Computed values

r²SCAN+DMFT at 600 K with J = 0.5 eV and a fixed double counting gives In2V4NbSc in P4/mmm (j: 0.5, double counting: fixed, bands: r2scan, kelvin: 600) a relative DMFT spectral weight of the magnetic ions at the poorer gap edge (taken as 0 for no gap or a gap set by a wide band) of 0.00 %.
PBEsol+DMFT at 600 K predicts that Ca5Fe2N6 in C2/c (double counting: following, bands: pbesol, kelvin: 600) has a relative DMFT spectral weight of the magnetic ions at the poorer gap edge (taken as 0 for no gap or a gap set by a wide band) of 0.00 %.
PBEsol+DMFT at 600 K with a fixed double counting predicts that L21 AlTiCo2 has a relative DMFT spectral weight of the magnetic ions at the poorer gap edge (taken as 0 for no gap or a gap set by a wide band) of 0.00 %.
PBEsol+DMFT at 600 K with a fixed double counting gives Pd7Se2 in P21/c a relative DMFT spectral weight of the magnetic ions at the poorer gap edge (taken as 0 for no gap or a gap set by a wide band) of 0.00 %.